Computed values

Nb5Se2 [I4/mmm, #139] by optB88-vdW => unit cell volume (Z = 2) 272.9 Å³, volume per atom 19.49 Å³